We ran DFT (r2SCAN) on a (210) slab of ZrCuSi (space group Pnma) (slab: large) and found that its adsorption energy E_ads of H at the r2SCAN level is -0.59 eV, its adsorption energy E_ads of S at the r2SCAN level is -2.51 eV and its r2SCAN-calculated ΔΔE_ads(H − S) is 1.92 eV. We ran DFT (r2SCAN) on a (101) slab of ScCoC (space group P42/mmc) (slab: large) and found that its adsorption energy E_ads of H at the r2SCAN level is -0.83 eV.